Calculated properties

Formula & Symmetry & System & Functional & Remark & Result \\
\hline
cesium mercury bromide CsHgBr₃ & P3₁21 & - & r2SCAN and r2SCAN+rVV10 & - & static relative permittivity 13.0 \\
Ag₄TeSe₅ & I4/m & - & WC & doubtful: it includes the strain energy of another functional's geometry & enthalpy of formation -0.06 eV atom⁻¹ \\
CdInSbTe & R3m & Cd vacancy, in the growth that favours it most & r2SCAN+rVV10 with HSE06 band edges & further charges may be stable & formation energy E_f of the defect with charge -1 for a Fermi level at the top of the valence band 1.71 eV; formation energy E_f of the defect with charge -2 for a Fermi level at the top of the valence band 2.12 eV \\
TiNbPtAl & Pmmm & - & r²SCAN & - & R at λ = 450 nm 51 %; R at λ = 550 nm 52 %; R at λ = 633 nm 59 %; R at λ = 650 nm 61 % \\